* germanium (Ge), Al(i) migration, diamond-cubic, singly positive: HSE06 migration energy for three-dimensional diffusion 1.21 eV
* LiFe2F6 (space group P42nm): r2SCAN+U maximum sphere-projected spin moment 4.08 Bohr magnetons, average spin splitting in the highest 1 eV of occupied states 0.007 eV, average spin splitting within 1 eV above the conduction band minimum 0.009 eV, min E(other magnetic orders) − min E(altermagnetic orders) 1.7 meV per magnetic atom
* monoclinic Nb2PdO6 (space group C2/m, #12), constrained to the CuNb2O6 lattice: HSE06 (remark: doubtful: a missing or small moment may come from starting with too little spin, or none) theoretical electronic band gap 1.87 eV
* orthorhombic Re2BaO6 (space group Pbam, #55): r2SCAN smallest eigenvalue of the plasma frequency tensor 0.64 eV, second-highest principal plasma energy divided by the highest 0.13, solar-weighted absorptance of a planar surface 45 %, visible light transmittance of a film 10 nm thick 75 %, quasi-static Q_LSPR (−ε1/ε2) at 633 nm 0.89, reflectance at 633 nm 62 %
* trigonal Ga2Zn2MgSr (space group P-3m1, #164): r2SCAN ⟨ε2^inter⟩ (800–2500 nm) 22
* tetragonal Cu3DyPb2Sr2O8 (space group P4/mmm, #123): r2SCAN electron density-of-states effective mass 1.5 mₑ, electron effective density of states (Nc) at 300 K 4.8e+19 cm^-3, energy offset of the next same-spin conduction band 0.00 eV, hole eff. mass 0.58 mₑ, hole DOS effective mass 2.7 mₑ, effective DOS Nv (T = 300 K) 1.1e+20 cm^-3
* orthorhombic La2S2Se (space group Immm, #71): PET-OMAD-S (machine-learned potential) lowest zone-centre optic mode frequency (negative when imaginary) 48.63 cm⁻¹
* Na2CaPuF8 (space group I-4m2): r2SCAN conduction-band effective mass 46.00 mₑ
* monoclinic AuPd2AgO4 (space group P2/m, #10): r2SCAN O 2p orbital occupancy per atom 4.9, centroid of the occupied O 2p PDOS (EF = 0) -4.79 eV
* triclinic VInBeF6 (space group P1, #1): r2SCAN+U+rVV10 conduction-band effective mass 27.00 mₑ
* orthorhombic AgPtY2 (space group Pmc21, #26): r2SCAN imaginary dielectric function ε2 (interband only) at 0.5 eV 78, imaginary dielectric function ε2 (interband only) at 0.75 eV 55, imaginary dielectric function ε2 (interband only) at 1 eV 38, imaginary dielectric function ε2 (interband only) at 1.25 eV 26, imaginary dielectric function ε2 (interband only) at 1.5 eV 18, imaginary dielectric function ε2 (interband only) at 2 eV 12
* tetragonal Ga2TeSe2 (space group I41md, #109), H(i) defect: HSE06 ε(-/+) − Ev 1.59 eV, Ec − ε(-/+) 0.93 eV